DFT results

Q: What does r²SCAN give for ZrMnNi6 (space group P4/mmm)?
A: The real part of the dielectric constant at a wavelength of 633 nm is 3.2 and the imaginary part of the dielectric function at 633 nm is 34.

Task: estimate the r²SCAN+rVV10 result for the Mössbauer hyperfine parameters of 121Sb in SnSbS₂Br (space group P2₁/m).
Answer: chemical isomer shift of antimony with respect to InSb -7.47 mm/s, signed quadrupole coupling constant (QCC) of Sb 6.70 mm/s, electric field gradient Vzz at Sb -15.3 ×10²¹ V/m² and (Vxx − Vyy)/Vzz at the Sb site 0.29

Task: estimate the HSE result for the (110) surface of MnP4 (space group Cc) (ending in half a plane of P over P and MnP, from the bulk band edges).
Answer: valence band maximum below the vacuum level 5.5 eV

Experiment gives MgTe (phase not stated) a band gap of 3.49 eV.
Task: estimate the DD-RSH-CAM with spin-orbit coupling result for MgTe (space group P-3m1).
Answer: computed band gap 3.1 eV

Task: estimate the r²SCAN result for Cd₄Se₂STe (space group Pm).
Answer: harmonic mean of the directional hole effective masses 0.275 m_0, max. Γ phonon freq. (computed cell) 254.9 cm-1 and E_mix (ref. Cd₄Se₃Te and Cd₄S₃Te, both Pm) 5.367 meV per atom

Q: What does r²SCAN+U give for Y₂NiB₄O₁₀ (space group P2₁/c) (300 K)?
A: The phonon thermal conductivity is 12 W m-1 K-1, the kL (no isotope scattering) is 12 W m-1 K-1, the lattice thermal conductivity at a crystallite size of 100 nm is 6.8 W m-1 K-1, the lattice thermal diffusivity is 4.5 mm²/s, the ρc_v is 2.70 MJ/(m³ K) and the heat-capacity-weighted anharmonic linewidth-to-frequency ratio in percent is 0.92.

Q: What does r²SCAN+U give for Y3VO6 (space group Cmc21)?
A: The upper bound on the polarization switching barrier is 140 meV per atom.

Q: What does r²SCAN with spin–orbit coupling give for Cs₂ThBr₆ (space group Fm3̄m)?
A: The valence-band spin splitting Δv is 0.00 meV, the spin-splitting coefficient αVB is 0.00 eV Å, the spin splitting of the conduction band is 0.00 meV and the conduction-band spin-splitting coefficient α is 0.00 eV Å.

Task: estimate the r²SCAN result for Zr3NbC2N2 (space group R-3m) (remark: metallic, and in good metals electrons carry most of the heat).
Answer: electronic thermal conductivity LσT at 300 K (Wiedemann–Franz) 32 W m-1 K-1, Pugh's ratio B/G 1.46, speed of sound (longitudinal) 8.37 km/s, vt 5.01 km/s, Debye sound velocity vD 5.54 km/s, Debye temperature 718 K and minimum lattice thermal conductivity 1.9 W m-1 K-1

Q: What does r²SCAN+rVV10 give for CsMnZrSe₃ (space group Cmcm)?
A: The total magnetic moment per atom is 0.7 μ_B/atom.

Q: What does r²SCAN give for CaTi₂SnO₆ (space group Pmn2₁)?
A: The volume is 12 A^3/atom.

Experiment gives unstrained GeO2 (quartz, P3121) a refractive index of 1.735.
Task: estimate the HSE06+BSE result for cristobalite-type GeO₂ (space group P4₁2₁2) (+0.8% (100) biaxial strain).
Answer: binding energy of the lowest zero-momentum exciton 1.014 eV and index of refraction at 589 nm (excitons included) 1.738